First-principles data

According to r2SCAN+rVV10, Pb(111) on ZrO2(−111) (baddeleyite structure) (remark: this method failed a lab check: a work of adhesion's change between two substrates) has a W<sub>sep</sub> of 0.47 J m⁻², a min(W<sub>sep</sub>, 2γ_metal) of 0.47 J m⁻² and a Young contact angle θ<sub>Y</sub> of 90 °.
At the r2SCAN+rVV10 level, orthorhombic dicobalt silicide (100) on top of cubic calcium telluride (100) (remark: this method failed a lab check: work of separation) shows a W<sub>sep</sub> of 1.59 J m⁻².
At the r2SCAN+rVV10 level, PbFCl-type calcium hydride bromide (001) on top of cubic lead sulfide (100) shows a W<sub>sep</sub> of 0.250 J m⁻², a shortest nearest-neighbour distance across the interface of 3.56 Å and an interface dipole barrier of 0.0636 eV.
At the r2SCAN+rVV10 level, P63/mmc Ru(0001) on P-6m2 WC(10-10), fit 3 shows a W<sub>sep</sub> of 5.54 J m⁻², a shortest nearest-neighbour distance across the interface of 1.99 Å and a work function of the film minus that of the substrate of -0.526 eV.
According to r2SCAN+rVV10, rhombohedral antimony(01-15) on top of cubic aluminum arsenide (110) (remark: this method failed a lab check: work of separation) has a W<sub>sep</sub> of 0.350 J m⁻².
According to r2SCAN+rVV10, rhombohedral barium hexafluoronickelate(IV) (10-10) on top of tetragonal platinum(II) sulfide (101) has a W<sub>sep</sub> of 0.802 J m⁻², a shortest nearest-neighbour distance across the interface of 2.11 Å and an interface dipole barrier of 1.38 eV.
According to r2SCAN+rVV10, Fd-3m Ge(110) on Fdd2 Sr3As4(010) has a W<sub>sep</sub> of 0.955 J m⁻², a shortest nearest-neighbour distance across the interface of 2.46 Å and an interface dipole barrier of 1.42 eV.
At the r2SCAN+rVV10 level, tetragonal TiAlN<sub>2</sub>(001) [rock salt (100)] on top of trigonal dititanium oxide (10-10) shows a W<sub>sep</sub> of 3.69 J m⁻², a shortest nearest-neighbour distance across the interface of 2.16 Å and a work function of the film minus that of the substrate of -2.11 eV.
According to r2SCAN+rVV10, the tetragonal W₅Si₃(110)/monoclinic PrCuS₂(001) interface (remark: this method failed a lab check: work of separation) has a W<sub>sep</sub> of 1.96 J m⁻².
According to r2SCAN+rVV10, orthorhombic perovskite sodium magnesium fluoride (101) on top of tetragonal strontium tungstate (001), fit 2 has a W<sub>sep</sub> of 1.13 J m⁻², a shortest nearest-neighbour distance across the interface of 2.09 Å and an interface dipole barrier of 0.158 eV.
According to r2SCAN+rVV10, rhombohedral antimony telluride (0001) on top of antiperovskite Sr<sub>3</sub>BiN(110) has a W<sub>sep</sub> of 0.593 J m⁻², a shortest nearest-neighbour distance across the interface of 3.22 Å and an interface dipole barrier of 2.08 eV.
According to r2SCAN+rVV10, hexagonal tungsten diselenide (0001) on top of chalcopyrite silver aluminum telluride (103) has a W<sub>sep</sub> of 0.22 J m⁻², a shortest nearest-neighbour distance across the interface of 2.82 Å and an interface dipole barrier of -0.38 eV.